Computed values

formula, space group, system, method, remark, result
tetragonal Li8N2Te, "I41md, #109", "Se-on-N substitution (Se_N), 1 out of 8", GGA-PBEsol, -, calculated largest eigenvalue gap in the neighborhood of the Fermi level 2.258 eV; calculated energy gap between occupied and unoccupied states 0.000 eV
cubic Sn4Rh8Sm3, "Fm-3m, #225", -, HSE, 4f levels left out, calculated band-gap energy 0.00 eV
tetragonal Ga3CuAs2Se2, "P-4m2, #115", -, HSE, -, largest eigenvalue of the κl tensor at room temperature (HSE06 + BTE) 11.48 W/(m K)
Pm-3m CuAu3(111) on P41212 SiO2(101), -, -, r²SCAN+rVV10, -, shortest interatomic distance across the interface 1.93 angstrom; interfacial dipole energy -2.44 eV